Calculated properties

formula, space group, method, average volume of carbon atoms by Bader partitioning [Å³], average volume of hydrogen atoms by Bader partitioning [Å³], average volume of oxygen atoms by Bader partitioning [Å³], average volume of nitrogen atoms by Bader partitioning [Å³], average volume of chlorine atoms by Bader partitioning [Å³]
C9H10ClN3O, P-1, r²SCAN+rVV10, 8.2, 5.8, 17.9, 13.1, 28.6